Simulation summary

r²SCAN+U shifted to the HSE06 gap run on Y2CoPtO6 [P2_1/c] finished: refractive index at 9° from [001] at a wavelength of 589 nm = 2.34, n (λ = 589 nm, E nearly ⊥ bc) = 2.35, RI at 589 nm (along b) = 2.41
r²SCAN+rVV10 shifted to the HSE06 gap run on Rb2SrCdP2 [Pmc2_1] finished: index of refraction along a at a wavelength of 589 nm = 3.18, RI at 589 nm (along b) = 3.14, n_c(589 nm) = 3.16
r²SCAN shifted to the HSE06 gap run on BaCu6Ge2S8 [Pbcm] finished: index of refraction along a at a wavelength of 589 nm = 3.15, RI at 589 nm (along b) = 2.99, n_c(589 nm) = 3.09
r²SCAN shifted to the HSE06 gap run on FrTcF8 [P4/nmm] finished: ordinary refractive index at 589 nm = 1.83, n_c(589 nm) = 1.81